Calculated properties

## triclinic C6H24Cl6N3Sb (space group #2)
r2SCAN+rVV10 results
average net Bader charge per N atom: -1.13 e
average net Bader charge per H atom: 0.21 e
average net Bader charge per Sb atom: 1.67 e
average net Bader charge per C atom: 0.14 e
average net Bader charge per Cl atom: -0.68 e

## orthorhombic MnCeCsSe3 (space group #63)
r2SCAN+rVV10 shifted to the HSE06 gap results
photon energy at which the direct absorption coefficient reaches 1 μm⁻¹: 3.00 eV
calculated onset energy in excess of the band gap Eg: 0.04 eV
photon energy at which the direct absorption coefficient reaches 10 μm⁻¹: 4.68 eV
direct optical absorption coefficient α at λ = 589 nm: 0.00 per μm
maximum theoretical PV efficiency for a 0.5-micrometer-thick absorber (direct absorption only): 3.3 %

## cubic AgCu4Gd (space group #216)
r²SCAN results
V/N: 15 A^3/atom

## tetragonal AuMo2Ti3 (space group #123)
r²SCAN results
Ti 3d partial density of states at the Fermi level per eV per Ti atom: 0.80
Mo 4d partial density of states at the Fermi level per eV per Mo atom: 1.02
Au 5d partial density of states at the Fermi level per eV per Au atom: 0.11

## Ra2LuTaO6 (space group Fm-3m)
r²SCAN results
EFG Vzz (Ra): 0.00 ×10²¹ V/m²
EFG Vzz (Lu): 0.00 ×10²¹ V/m²
EFG Vzz (Ta): 0.00 ×10²¹ V/m²
EFG Vzz (O): 0.54 ×10²¹ V/m²
asymmetry parameter of the electric field gradient at O: 0.00
unsigned quadrupole coupling constant (QCC) of O: 0.334 MHz

## rhombohedral InAuS2 (space group #166)
r²SCAN results
effective hole mass parallel to the ab plane: 0.80 mₑ
hole eff. mass (c direction): 0.44 mₑ

## tetragonal FeBaCl4 (space group #98)
HSE results
calculated energy gap: 3.6 eV

## 3R-GaAgO2, -1% [11-20] uniaxial strain
GGA-PBEsol results
lowest optical-branch frequency at the BZ center (negative for an imaginary mode): 83.21 cm^-1